Computed values

- tetragonal perovskite O₃SnTi: r2SCAN+rVV10 (remark: or more) m*_e along the heaviest axis 50 m₀
- russellite Bi₂O₆W: r2SCAN (remark: or more) m*_e along the heaviest axis 50 m₀